First-principles data

According to PBEsol+DMFT, orthorhombic TiFeH (#51) has an electronic heat capacity coefficient γ of 5.328 mJ/(mol K²).
According to PBEsol+DMFT, CoCuPt8 (Cmmm) has an electronic heat capacity coefficient γ of 201.9 mJ/(mol K²).
At the r2SCAN+rVV10 level, amorphous Ta15.7Si8Ti7.1O69.3 (remark: a learned potential made the glass) shows a vibrational entropy at 300 K of 2.20 k_B per atom and a zero-point energy of 80.3 meV/atom.
At the PBEsol+DMFT level, tetragonal Co3Ni (#139) shows an electronic heat capacity coefficient γ of 77.20 mJ/(mol K²).